Computed values

Within r2SCAN+rVV10, Se$_{0.6}$Te$_{0.32}$Ge$_{0.08}$ glass (remark: a learned potential made the glass; this method failed its lab check; its conductivities tend to be low) is found to have an Allen–Feldman thermal conductivity κ$_{AF}$ at T = 600 K of 0.136 W m⁻¹ K⁻¹.
Within HSE06 + SOC, Cd$_2$Ge$_2$AsP$_3$ [C2] is found to have a thermopower S (undoped, T = 900 K) of -454 μV K⁻¹.
Within r2SCAN+rVV10 shifted to the HSE06 gap, Pa$_2$O$_2$SeS$_2$ [R$\bar{3}$m] is found to have a computed absorption onset relative to the band gap of 0.05 eV, a direct optical absorption onset E$_{onset}$ at 10 μm⁻¹ of 1.86 eV, a coefficient of direct absorption for 589 nm light of 18 per μm and an ideal PCE at 0.5 μm absorber thickness (direct transitions only) of 30.2 %.
Within r2SCAN and r2SCAN+rVV10, In$_2$S$_3$ (indium sulphide) [Cm] (remark: signs depend on the cell's orientation) is found to have a 42 component of the linear electro-optic tensor r of -0.97 pm/V, a 33 component of the linear electro-optic tensor r of 0.83 pm/V, a 51 component of the linear electro-optic tensor r of -0.75 pm/V and a 13 component of the linear electro-optic tensor r of -0.42 pm/V.